DFT results

formula & symmetry & method & remark & result \\
\hline
CsCrH2F6 & #15 & r2SCAN+U+rVV10 & - & net magnetic moment 3.0 μB per formula unit \\
K2Sb3S6 & #12 & r2SCAN+rVV10 & - & magnetic moment 0.00 μB per formula unit \\
SnMoN2 & #11 & r2SCAN+rVV10 & - & magnetic moment 0.00 μB/formula unit \\
lanthanum trifluoride (LaF3) & #194 & rev-vdW-DF2 & - & net magnetisation per formula unit 0.00 Bohr magnetons \\
Ba5Ag & #12 & r2SCAN & - & net magnetic moment 0.00 μB/formula unit \\
Fe6PtNi2 & #164 & PBEsol & another spin order may be lower & magnetic moment 17.23 μB per formula unit \\
Ta2VB6 & #191 & r2SCAN & - & magnetic moment per formula unit 0.00 μB \\
MnRh14Pt & P4/mmm & r2SCAN & - & net magnetisation per formula unit 0.00 Bohr magnetons \\
K3Ba2La3Pt4Zn4C12 & P-3m1 & r2SCAN+rVV10 & - & magnetic moment 0.00 μB/formula unit \\
MoCo2Rh & #63 & r2SCAN & - & total spin moment 0.00 μB per formula unit \\
Co2PdNi6 & #12 & HSE06 & doubtful: the cell isn't fully relaxed; another spin order may be lower & magnetic moment per formula unit 9.54 μB \\
Bi2SiSe5 & #2 & r2SCAN+rVV10 & - & total magnetic moment 0.00 μB per formula unit \\